{"formula": "Lu2Ta3N4", "sg": "P6_3/mmc, No. 194", "xc": "r2SCAN, harmonic, at constant volume", "harmonic heat capacity C_V at 298 K (r2SCAN) [J/(mol K)]": 177.3}
{"formula": "Ti2FePt2CuAl2", "sg": "P-4m2, No. 115", "xc": "r2SCAN meta-GGA", "hull distance [meV/atom]": 0.0, "cohesive energy per atom [eV/atom]": 5.33, "total density of states (TDOS) at E_F [per eV per atom]": 0.48, "unrenormalized Sommerfeld coefficient γ_0 [mJ/(mol K²)]": 8.96, "calculated density [g cm⁻³]": 9.67, "ΔE_f with SOC [eV/atom]": -0.764}
{"formula": "Sc4MgCu2Au", "sg": "R-3m, No. 166", "xc": "r2SCAN meta-GGA", "hull distance [meV/atom]": 74, "cohesive energy per atom [eV/atom]": 3.96, "total density of states (TDOS) at E_F [per eV per atom]": 0.82, "unrenormalized Sommerfeld coefficient γ_0 [mJ/(mol K²)]": 15.36, "calculated density [g cm⁻³]": 5.76, "ΔE_f with SOC [eV/atom]": -0.348}
{"formula": "SnBiAs", "sg": "C2/m, No. 12", "xc": "r2SCAN+rVV10", "hull distance [meV/atom]": 95, "cohesive energy per atom [eV/atom]": 2.99, "total density of states (TDOS) at E_F [per eV per atom]": 0.48, "unrenormalized Sommerfeld coefficient γ_0 [mJ/(mol K²)]": 3.39, "calculated density [g cm⁻³]": 7.76, "ΔE_f with SOC [eV/atom]": 0.026}
{"formula": "bcc tantalum (Ta)", "experimental value": "heat capacity 25.2 J/(mol K) (bcc, 293 K)", "xc": "r2SCAN meta-GGA", "heat capacity at constant volume (50 K) [J/(mol K)]": 11.2, "heat capacity at constant volume (100 K) [J/(mol K)]": 19.8, "heat capacity at constant volume (200 K) [J/(mol K)]": 23.5, "heat capacity at constant volume (298 K) [J/(mol K)]": 24.3, "heat capacity at constant volume (600 K) [J/(mol K)]": 24.8, "heat capacity at constant volume (1000 K) [J/(mol K)]": 24.9}
{"formula": "Ba4AuSe3", "sg": "Pm-3m, No. 221", "xc": "r2SCAN+rVV10", "hull distance [meV/atom]": 90, "cohesive energy per atom [eV/atom]": 4.50, "total density of states (TDOS) at E_F [per eV per atom]": 0.33, "unrenormalized Sommerfeld coefficient γ_0 [mJ/(mol K²)]": 6.16, "calculated density [g cm⁻³]": 5.64, "ΔE_f with SOC [eV/atom]": -1.899}
{"formula": "SrPtIn4", "sg": "Cmcm, No. 63", "xc": "r2SCAN meta-GGA", "hull distance [meV/atom]": 0.0, "cohesive energy per atom [eV/atom]": 3.46, "total density of states (TDOS) at E_F [per eV per atom]": 0.32, "unrenormalized Sommerfeld coefficient γ_0 [mJ/(mol K²)]": 4.56, "calculated density [g cm⁻³]": 8.34, "ΔE_f with SOC [eV/atom]": -0.609}
{"formula": "K2Ti(IO3)6", "sg": "R-3, No. 148", "xc": "r2SCAN meta-GGA", "50 K vibrational entropy [J/(mol K)]": 73, "100 K vibrational entropy [J/(mol K)]": 213, "200 K vibrational entropy [J/(mol K)]": 462, "298 K vibrational entropy [J/(mol K)]": 653, "600 K vibrational entropy [J/(mol K)]": 1061, "1000 K vibrational entropy [J/(mol K)]": 1388}